{"compound": "Mn₂VZn", "space_group": "P4/mmm, tetragonal", "method": "r2SCAN", "reflectance (450 nm) [%]": 54, "reflectance (550 nm) [%]": 51, "reflectance (633 nm) [%]": 49, "reflectance (650 nm) [%]": 49}
{"compound": "MnP-type GePd", "system": "Feᵢ", "method": "r2SCAN", "binding energy of one added Fe atom [eV]": -1.24, "volume that one added Fe atom takes up [Å³]": 14.6, "change of the cell's net moment with one Fe atom added [μB]": 2.08}
{"compound": "LiPd (10-10) (P-6m2) on MgMoO₄ (110) (C2/m)", "method": "r²SCAN+rVV10", "remark": "this method failed a lab check: work of separation", "work of separation [J/m²]": 0.735}
{"compound": "GeSSe₃Zr", "space_group": "Cmc2₁, orthorhombic", "system": "mobile holes (h⁺)", "method": "HSE06 with spin–orbit coupling", "highest power factor over relaxation time (300 K) [×10¹⁰ W/(m K² s)]": 3.4, "highest power factor over relaxation time (600 K) [×10¹⁰ W/(m K² s)]": 8.9, "highest power factor over relaxation time (900 K) [×10¹⁰ W/(m K² s)]": 15}